r2SCAN run on TaGe [F-43m, no. 216] finished: unit cell volume = 197.3 Å³, number of atoms in the cell = 8, volume per atom = 24.66 Å³
LDA run on Sr2Ge4Te5S [C2/m, no. 12] finished: unit cell volume = 659.9 Å³, number of formula units Z = 2
LAK run on sphalerite-type CdSe finished: unit cell volume (8 atoms) = 244.0 Å³
vdW-DF3-opt2 run on ScTeBr [Pmmn, no. 59] finished: unit cell volume = 178.7 Å³, number of atoms in the cell = 6, volume per atom = 29.79 Å³
r2SCAN run on K12WO6 [Im-3m, no. 229] finished: unit cell volume (38 atoms) = 1668 Å³
r2SCAN run on IrMn7 [Fm-3m, no. 225] (remark: doubtful: the cell isn't fully relaxed) finished: unit cell volume (32 atoms) = 367.6 Å³, volume per atom = 11.49 Å³
r2SCAN run on Rb3Cr3TeS5 [Cm, no. 8] finished: unit cell volume = 556.0 Å³, number of formula units Z = 2
r2SCAN+rVV10 run on ZrTi3N4 [Pm-3m, no. 221] finished: unit cell volume = 81.52 Å³, number of formula units Z = 1, volume per atom = 10.19 Å³
r2SCAN run on HgGeSb2 [I-42d, no. 122] finished: unit cell volume = 504.5 Å³, number of atoms in the cell = 16
r2SCAN run on SrCa3Ru4O12 [Pm, no. 6] finished: unit cell volume = 231.0 Å³, number of atoms in the cell = 20
r2SCAN+D3 run on Cs2AgInCl6 double perovskite [Fm-3m] finished: unit cell volume (40 atoms) = 1141 Å³
r2SCAN+U run on CsHf2V3O12 [R-3c, no. 167] finished: unit cell volume (hexagonal axes, 108 atoms) = 1835 Å³
r2SCAN run on Ti3ON [R3c, no. 161] finished: unit cell volume (hexagonal axes, Z = 6) = 333.3 Å³
LDA run on Na2S [P63/mmc] finished: unit cell volume (Z = 2) = 113.4 Å³
r2SCAN+rVV10 run on MnSb2Se4 [R-3m] finished: unit cell volume (hexagonal axes) = 533.6 Å³, number of atoms in the cell = 21, volume per atom = 25.41 Å³
PET-OMat-S (machine-learned potential) run on Nb3N5 [Cmcm, no. 63] finished: unit cell volume = 425.3 Å³, number of formula units Z = 4